Simulation summary

crystal; space group; system; method; result
Hf₂MnNi₉ intermetallic; P4/mmm; -; r2SCAN; "field gradient Vzz (Hf) 0.51 ×10²¹ V/m²; field gradient's asymmetry (Hf) 0.00; quadrupole coupling size (Hf) 41.5 MHz; highest NQR line (Hf) 8.90 MHz; field gradient Vzz (Mn) -0.31 ×10²¹ V/m²; field gradient's asymmetry (Mn) 0.00"
ZnSbAsO₆(10-12); P-31c; terminated by 2 O, with O beneath, from the bulk band edges; r2SCAN; surface ionization energy 8.42 eV